First-principles data

Formula; Space group; Case; Functional; Result; measured
AsBiCsRh2; P4/nmm, #129; -; r²SCAN; net magnetic moment μ 0.0 μB per atom; -
rhombohedral BaO3Ti; -; at a pressure of 2.5 GPa; HSE; calculated bandgap 3.6 eV; BaO3Ti (P4mm) at ambient pressure: band gap = 3.25 eV
Cl3KSc; P6_3/mmc, #194; -; r2SCAN+rVV10, for the best-conducting or the mean polarisation; "photon energy at which the interband ε2 reaches 1 for the best-conducting or the mean polarization 6.06 eV; ħω_p of the lowest plasmon (most conductive polarisation or polarisation average) 2.08 eV"; -
LaAsS; Pnma; -; r²SCAN; net magnetic moment μ 0.0 μB per atom; -
H2I2O; Cm, #8; -; r2SCAN+D4; E_f -0.5 eV atom⁻¹; -
C2GeSi; P-4m2, #115; -; LDA; E_f 0.1 eV atom⁻¹; -
Sr2NiH4; P213; -; r²SCAN; ion-clamped dielectric constant (r²SCAN) 5.75; -
Al2Mo; P6/mmm, #191; -; GGA-PBEsol; "density of states within about 0.2 eV of the Fermi energy 0.539 states/eV per atom; average band velocity magnitude at EF 3.988 10⁵ m/s; VRH shear modulus G 72.97 GPa; isotropic Young's modulus in the Voigt–Reuss–Hill (VRH) scheme 190.5 GPa; elastic stiffness c11 253.1 GPa; elastic stiffness c12 134.0 GPa"; -